First-principles data

[r²SCAN] NbMn₂Ni₉ (space group P4/mmm, #123): unit cell volume (Z = 1) = 138.1 Å³
[r²SCAN] ZrTiCrMn2Ni (space group Cm): unit cell volume = 178.4 Å³, number of atoms in the cell = 12
[r2SCAN+D3(BJ)-ATM] GeCl₂ (germanium dichloride) (space group Pnma, #62): unit cell volume (Z = 4) = 357.4 Å³
[SevenNet-l3i5 (machine-learned potential)] vanadium dioxide(R) (remark: doubtful: it relaxed to a cell whose proportions differ from the given one's by over 8%): unit cell volume (Z = 2) = 61.86 Å³, volume per atom = 10.31 Å³
[r²SCAN] CaGa₂SiO₆ (space group P2₁, #4): unit cell volume (Z = 4) = 556.8 Å³, volume per atom = 13.92 Å³
[r²SCAN] CsV₂S₂F (space group P4/mmm, #123): unit cell volume = 127.2 Å³, number of atoms in the cell = 6
[r2SCAN+rVV10] Mg₃Cd₂O₄(OH)₂ (space group P-3m1, #164): unit cell volume = 129.6 Å³, number of formula units Z = 1
[LDA] ThCr2Si2-type ScCo₂Si₂: unit cell volume (Z = 2) = 128.7 Å³
[PET-MAD-S 1.6 (machine-learned potential)] W3Mo (space group R-3m): unit cell volume (hexagonal axes) = 190.5 Å³, number of atoms in the cell = 12
[PET-OMat-S (machine-learned potential)] Al₂InGaSe₄ (space group I222, #23): unit cell volume = 405.6 Å³, number of formula units Z = 2
[GGA-PBEsol] YLuO₃ (space group P-3m1, #164): unit cell volume = 127.0 Å³, number of formula units Z = 2
[r²SCAN] OsSn (space group P213): unit cell volume (Z = 4) = 139.4 Å³, volume per atom = 17.43 Å³
[r2SCAN+rVV10] CsRh₂As₂ (space group I4/mmm, #139): unit cell volume = 234.5 Å³, number of formula units Z = 2
[r2SCAN+rVV10] KNbSe₂ (space group P2₁/m, #11): unit cell volume = 183.8 Å³, number of atoms in the cell = 8, volume per atom = 22.98 Å³
[PBE0] ZnTe (space group F-43m): unit cell volume (Z = 4) = 231.8 Å³
[PET-OMat-S (machine-learned potential)] IrRh (space group I4₁/amd, #141): unit cell volume (Z = 4) = 113.9 Å³
[r²SCAN] ThGa₃ (space group Pm-3m, #221): unit cell volume = 85.44 Å³, number of formula units Z = 1
[r²SCAN] TaNbAu2 (space group P4/mmm): unit cell volume (4 atoms) = 69.38 Å³
[r²SCAN] La₃AuO₆ (space group P2/m, #10): unit cell volume = 155.4 Å³, number of formula units Z = 1
[SevenNet-l3i5 (machine-learned potential)] CdHgZnS₃ (space group Imm2, #44): unit cell volume (12 atoms) = 292.3 Å³, volume per atom = 24.36 Å³
[LDA] KGaS₃ (space group Cmc2₁, #36): unit cell volume (Z = 4) = 452.2 Å³
[GGA-PBEsol] TiNi2In (space group Fm-3m): unit cell volume = 220.4 Å³, number of atoms in the cell = 16
[HSE06+D3] CS₂ (carbon disulfide) (space group P4₂/mnm, #136): unit cell volume (Z = 2) = 186.1 Å³, volume per atom = 31.01 Å³
[r2SCAN+rVV10] Ba2BiFeSe5 (space group Pnma): unit cell volume (36 atoms) = 1060 Å³
[GGA-PBE] B2 ScPt (space group Pm-3m, #221): unit cell volume (Z = 1) = 36.04 Å³
[GGA-PBE] MgHf2O5 (space group Cmcm): unit cell volume = 434.8 Å³, number of formula units Z = 4
[GGA-PBEsol] WCo (space group Pmma, #51): unit cell volume = 50.80 Å³, number of atoms in the cell = 4, volume per atom = 12.70 Å³
[GGA-PBE] gamma-SrRh₂As₂: unit cell volume (10 atoms) = 201.9 Å³
[PET-OMAD-S (machine-learned potential)] HfTi₂MoN₂ (space group C2, #5): unit cell volume = 153.2 Å³, number of atoms in the cell = 12
[TM] Rb₂PdF₂I₂ (space group Pmm2, #25): unit cell volume = 209.2 Å³, number of formula units Z = 1
[r2SCAN+rVV10] Hf₄AlPb₂N₂ (space group P6₃/mmc, #194): unit cell volume (Z = 2) = 332.8 Å³
[r2SCAN+rVV10] Cs2TiO2F2 (space group Cm): unit cell volume (14 atoms) = 251.4 Å³